## NiCu2 (Immm)
EAM (force field) results
unit cell volume: 70.02 Å³
number of formula units Z: 2

## CrMo$_{5}$N$_{6}$ (C2/m)
SevenNet-0 (machine-learned potential) results
unit cell volume: 239.4 Å³
number of atoms in the cell: 24
volume per atom: 9.973 Å³

## W3Se2 (I4/mmm)
r2SCAN+rVV10 results
unit cell volume: 179.6 Å³
number of atoms in the cell: 10

## WTiCP (R3m)
RPBE results
unit cell volume (hexagonal axes): 156.3 Å³
number of formula units Z: 3

## SnPTe3 (C2/m)
rev-vdW-DF2 results
unit cell volume (Z = 4): 663.5 Å³
volume per atom: 33.17 Å³

## Fe$_{2}$AgIO$_{6}$ (R3)
HISS results
unit cell volume (hexagonal axes): 369.5 Å³
number of formula units Z: 3

## CsTiO6Cl (P312)
r2SCAN-L results
unit cell volume: 140.1 Å³
number of formula units Z: 1

## PtTe (R-3m)
r2SCAN+D3(BJ) results
unit cell volume (hexagonal axes): 274.0 Å³
number of atoms in the cell: 12
volume per atom: 22.83 Å³